{"formula": "Pt2Cu5", "sg": "C2/m", "xc": "Meep, on r2SCAN", "wire-grid extinction ratio at 248 nm [dB]": 18.5, "wire-grid transmittance at 248 nm [%]": 42}